Computed values

Mg2PH (R-3m)
functional: SCAN
unit cell volume (hexagonal axes): 242.2 Å³
number of atoms in the cell: 12

CuCd2GaS4 (Pmn21)
functional: DFT (r2SCAN)
unit cell volume (Z = 2): 348.6 Å³

PdSn₂ (I4/mcm, #140)
functional: DFT (r2SCAN)
unit cell volume: 252.7 Å³
number of atoms in the cell: 12

WOF₄ (I4, #79)
functional: rVV10
unit cell volume: 165.6 Å³
number of atoms in the cell: 12

ThPt₃ (Pm-3m, #221)
functional: DFT (LDA)
unit cell volume: 71.66 Å³
number of formula units Z: 1

AgFeCrF₇ (Cc, #9)
functional: r²SCAN+U
unit cell volume (40 atoms): 512.8 Å³
volume per atom: 12.82 Å³

ZrTiO2 (P321)
functional: MACE-MPA-0 (machine-learned potential)
unit cell volume: 141.4 Å³
number of formula units Z: 3

MgScAuPt (P4mm, #99)
functional: TM
unit cell volume: 69.67 Å³
number of atoms in the cell: 4
volume per atom: 17.42 Å³

Cs₂NiCl₅ (I4mm, #107)
functional: DFT (r2SCAN)
unit cell volume: 531.3 Å³
number of formula units Z: 2

Sc6Fe3Zn3BC2 (C2/m)
functional: PET-OMat-S (machine-learned potential)
unit cell volume: 463.7 Å³
number of formula units Z: 2
volume per atom: 15.46 Å³

Na₂Mg₅Sn₃ (I4/mmm, #139)
functional: DFT (PBEsol)
unit cell volume (20 atoms): 509.2 Å³
volume per atom: 25.46 Å³

Rb₂AgAs (Cmcm, #63)
functional: r²SCAN+rVV10
unit cell volume (16 atoms): 514.6 Å³

Ti₂Hg₂O (P-3m1, #164)
functional: DFT (r2SCAN)
unit cell volume: 79.00 Å³
number of atoms in the cell: 5
volume per atom: 15.80 Å³

Pt₂Cu (P6₃/mmc, #194)
functional: AM05
unit cell volume (Z = 2): 83.30 Å³

Lu₂Se₂S (R-3m, #166)
functional: rev-vdW-DF2
unit cell volume (hexagonal axes): 380.2 Å³
number of atoms in the cell: 15

B20 MnSi
functional: DFT (PBEsol)
unit cell volume: 89.41 Å³
number of formula units Z: 4

LaPtTe (P-6m2, #187)
functional: PET-OMat-S (machine-learned potential)
unit cell volume (Z = 1): 77.19 Å³

Ti3Nb2Mn7 (P-3m1)
functional: DFT (r2SCAN)
unit cell volume: 175.7 Å³
number of atoms in the cell: 12

Li₂CaBi (Fm-3m, #225)
functional: DFT (r2SCAN)
unit cell volume (Z = 4): 374.6 Å³

YOBr (P4/nmm, #129)
functional: MACE-MPA-0 (machine-learned potential)
unit cell volume: 127.1 Å³
number of formula units Z: 2

HfNbN₂ (Imma, #74)
functional: DFT (r2SCAN)
unit cell volume: 356.0 Å³
number of formula units Z: 8

Hf₇SiC₂N₂ (Pmm2, #25)
functional: DFT (r2SCAN)
unit cell volume (Z = 1): 186.3 Å³

Ca₃In₂As₄ (C2/m, #12)
functional: DFT (PBEsol)
unit cell volume: 490.5 Å³
number of formula units Z: 2

WVPd₄ (P4/mmm, #123)
functional: DFT (PBEsol)
unit cell volume: 86.08 Å³
number of atoms in the cell: 6
volume per atom: 14.35 Å³